Computed values

- Bi2 O6 Sr1 (P-31m): r²SCAN+rVV10 with the gap of HSE06, with independent particles film's extinction coefficient k at 633 nm 0.00, film's refractive index n at 633 nm 2.09